crystal  space group  system  theory  remark  result  measured
UAc2O6  No. 71  -  r2SCAN shifted to the HSE06 gap  -  refractive index at 589 nm for light polarized along a 2.36; real part of the refractive index for E ∥ b at 589 nm 2.32; refractive index at 589 nm for light polarized along c 2.34  -
Sr3Au8  Immm  -  DFT-r2SCAN  -  plasma energy 3.95 eV; √⟨v_F²⟩ 6.85 ×10⁵ m/s; λ × ρ0 24.1 ×10⁻¹⁶ Ω m²; ħω_p,min 3.11 eV; largest intraband plasma frequency 4.47 eV; best-axis ρλ 19.9 ×10⁻¹⁶ Ω m²  -
Sn4CuIr  No. 141  -  DFT-r2SCAN  -  Vzz at the Cu nucleus 0.11 ×10²¹ V/m²; EFG asymmetry parameter η at the Cu site 0.00; Cu quadrupolar coupling constant CQ (absolute value) 0.570 MHz; highest Cu NQR frequency 0.285 MHz; Vzz at the Sn nucleus -6.89 ×10²¹ V/m²; EFG asymmetry parameter η at the Sn site 0.82  -
C6H6N2O2Te  No. 2  +1% (001) biaxial strain  HSE06+D3(BJ)  -  me* 2.02 m0  -
MgPd3O6  Cmmm  -  DFT-r2SCAN  -  rms displacement u_rms of O along [100] at T = 298 K 0.068 Å; b-axis RMS displacement of O at 298 K 0.069 Å; u_rms,∥c(O, 298 K) 0.072 Å  -
PbSrNa2F6  No. 146  -  DFT-r2SCAN  -  ΔE_hull 58 meV per atom; cohesive energy of the solid 4.37 eV/atom; ρ 4.83 g/cc; E_form (SOC) -3.126 eV/atom  -
Pd7Zr3  No. 12  -  DFT-r2SCAN  -  plasma energy 2.60 eV; √⟨v_F²⟩ 2.83 ×10⁵ m/s; λ × ρ0 24.4 ×10⁻¹⁶ Ω m²; ħω_p,min 1.38 eV; largest intraband plasma frequency 3.04 eV; best-axis ρλ 17.0 ×10⁻¹⁶ Ω m²  -
junction between InAs and Cd0.625Hg0.375Se grown on InAs(110)  -  -  HSE06 + SOC  this method failed a lab check: barrier for electrons  conduction-band offset (Cd0.625Hg0.375Se minus InAs) -0.0472 eV  -
In3Ir2Zr2Y  No. 38  193Ir Mössbauer spectroscopy  DFT-r2SCAN  -  Ir isomer shift relative to Ir metal 1.56 mm/s  -
Ti2CrTe4  No. 12  -  DFT-r2SCAN  -  total magnetic moment per atom 0.86 μB per atom  -
rubidium dichloroiodide  No. 166  -  r2SCAN+rVV10  -  minimum iodine–chlorine bond distance d_min 2.55 Å; minimum rubidium–chlorine bond distance d_min 3.52 Å  -
stannous oxide  No. 29  -  HSE06 with spin-orbit coupling  -  calculated band gap 2.21 eV  SnO (P4/nmm): band gap = 0.7 eV (indirect, approximate)
RhCa2SrO6  No. 14  -  DFT-r2SCAN  -  Vzz at the Sr nucleus -8.71 ×10²¹ V/m²; EFG asymmetry parameter η at the Sr site 0.37; Sr quadrupolar coupling constant CQ (absolute value) 64.2 MHz; highest Sr NQR frequency 10.6 MHz; Vzz at the Ca nucleus 3.28 ×10²¹ V/m²; EFG asymmetry parameter η at the Ca site 0.91  -
Er2Pt on AlN(000-1)  -  -  DFT-r2SCAN  -  interfacial energy per unit area (γ_int) 1.24 J/m²  -
Cs2BaHgF6  Fm-3m  -  DFT-HSE06  -  calculated band gap 5.17 eV  -
BeMg3Se4  No. 121  -  DFT-HSE06  -  total magnetic moment per atom 0.00 μB per atom  -
Pd2YBaAs2  No. 164  -  DFT-r2SCAN  -  Ba 5p orbital occupancy per atom 6.0; centre of gravity of the occupied Ba 5p states with respect to the Fermi energy -13.38 eV; Y 4d orbital occupancy per atom 1.9; Pd 4d orbital occupancy per atom 9.4; centre of gravity of the occupied Pd 4d states with respect to the Fermi energy -2.94 eV; As 4s orbital occupancy per atom 1.6  -
PdCu2AgF8  No. 12  -  r2SCAN+U  -  transport spin polarization 4 %  -
Mn12P5  No. 87  -  DFT-r2SCAN  -  E_form -0.43 eV/atom  -
TiO3  No. 63  -  GFN1-xTB (tight binding)  without LO-TO splitting  top zone-centre optical mode 1239 cm^-1  -
In3PO4  No. 173  N substitutional on O, 2b site (1/3, 2/3, 0.19), under the growth conditions most favorable for the defect  r2SCAN with HSE06 band edges  -  formation energy E_f of the defect with charge 0 for a Fermi level at the top of the valence band 1.18 eV; formation energy E_f of the defect with charge -1 for a Fermi level at the top of the valence band 1.21 eV  -
zinc-blende GaSb  F-43m  Zn on Ga's site  DFT-HSE06  -  (0/-) CTL above the VBM 0.02 eV; (0/-) CTL below the CBM 0.86 eV  GaSb (F-43m): defect level above the valence band = 0.024 eV (for Zn, acceptor); GaSb (zincblende, F-43m): defect level above the valence band = 0.02 eV (for Zn, acceptor)
NiIrMnCr  No. 47  -  RPA@PBEsol  not the ground state; doubtful: it includes the strain energy of another functional's geometry  E_form -0.08 eV/atom  -
AgInGa2Br8  P-3  -  r2SCAN+rVV10  -  ΔE_hull 19 meV per atom; cohesive energy of the solid 2.81 eV/atom; ρ 4.56 g/cc  -